First-principles data

| Crystal | Space group | System | Method | Result |
|---|---|---|---|---|
| YMg₁₀Ag₂ | Fmmm | - | r2SCAN | K_0 48 GPa |
| AgInSn₂ | P4/mmm | [100]–[001] shear strain: +6.75% | HSE06 | mean density of states in a window of roughly ±0.2 eV centred on E_F 0.332 states/eV per atom; Fermi-surface average of v_F 10.13 10⁵ m/s; shear stress τ 0.663 GPa |
| BaTiPoO₆ | P-31c | - | HSE06 | calculated lowest direct bandgap 2.86 eV; calculated band-gap energy (incl. SOC) 2.85 eV; calculated direct gap E_g,dir with spin-orbit coupling included 2.89 eV |
| BeCuGaSe₃ | Cc | -1% (001) biaxial strain | HSE06 | mean atomic volume 20.0 A^3/atom |
| anti-ReO3 Cu₃N | - | Cu vacancy | HSE06 | E(0/1-) - E_VBM 0.07 eV; E_CBM - E(0/1-) 0.80 eV |
| Ca3Mo2O7 | Cc | - | r²SCAN+U | shortest Mo–O bond length 1.99 Å; shortest Ca–O bond length 2.27 Å |
| YAl₃O₆ | R3 | uniaxial [0001] strain of +0.75% | PBEsol | strain energy 0.460 meV per atom; uniaxial normal stress (compression negative) 2.049 GPa |
| Hf₃ZrO₈ | I-42m | - | HSE06 | calculated E_g 6.15 eV |